When elpasolite Cs2LiLaBr6 (Fm-3m) is calculated with r²SCAN, the density ρ is 4.08 g/cm^3, the energy above the convex hull of competing phases is 12 meV/atom and the energy of cohesion is 3.60 eV per atom. In the lab, Cs2LiLaBr6 (elpasolite, Fm-3m) shows a density of 4.2 g/cm³ (single crystal, Ce-doped).
We ran GGA-PBE on Os5ZnB4 (P-6m2) and found that its density ρ is 15.62 g/cm^3, its energy above the convex hull of competing phases is 52 meV/atom, its energy of cohesion is 6.95 eV per atom and its density of states at the Fermi level is 0.39 per eV per atom.
We ran r2SCAN+rVV10 on NaNH2 (Ama2) and found that its density ρ is 1.86 g/cm^3, its energy above the convex hull of competing phases is 12 meV/atom and its energy of cohesion is 3.07 eV per atom. When NaNH2 (Fddd) is measured, the density is 1.39 g/cm³ (298 K).
We ran r²SCAN on AlReO4 (C2/m) and found that its density ρ is 7.90 g/cm^3, its energy above the convex hull of competing phases is 2 meV/atom, its energy of cohesion is 6.13 eV per atom and its density of states at the Fermi level is 0.17 per eV per atom.
When Ca2Ni3Mn2O12 (P-1) is calculated with r2SCAN+U, the density ρ is 4.26 g/cm^3 and the energy above the convex hull of competing phases is 62 meV/atom.
When KMnP (P4/nmm) is calculated with r2SCAN+rVV10, the density ρ is 3.11 g/cm^3, the energy above the convex hull of competing phases is -182 meV/atom and the energy of cohesion is 3.34 eV per atom.
We ran r²SCAN on Hg9Te7 (P3m1) and found that its density ρ is 8.09 g/cm^3, its energy above the convex hull of competing phases is 45 meV/atom, its energy of cohesion is 1.38 eV per atom and its density of states at the Fermi level is 0.14 per eV per atom.
We ran r2SCAN+rVV10 on LaVO3(TeO3) (P2_1) (ISPIN = 1) and found that its density ρ is 5.20 g/cm^3 and its energy of cohesion is 5.66 eV per atom.